Computed values

Crystal	Method	Remark	Acceptor energy level [eV]
cubic GaN doped with magnesium to a concentration of 10^16.5 cm⁻³ and annealed at 900 °C after growth at 1370 °C, anion share 1 and a hydrogen pressure of 10^−1 bar	VASP (PBEsol with hybrid band edges)	hydrogen from H2 or its compound with the anion, whichever gives it the lower chemical potential	0.127